Calculated properties

When Fe3ZnAl2 (space group C2/m) is calculated with DFT (r2SCAN), the transport spin polarisation Pt is 0.0 %, the smallest principal value of the plasma frequency tensor is 3.21 eV, the highest Drude plasma frequency along any direction is 3.95 eV, the ρλ product is 15.1 10⁻¹⁶ Ω m², the resistivity–mean free path product along the most favorable axis is 13.4 10⁻¹⁶ Ω m² and the resistivity scaling figure of merit ρ0 × λ (worst axis) is 19.4 10⁻¹⁶ Ω m².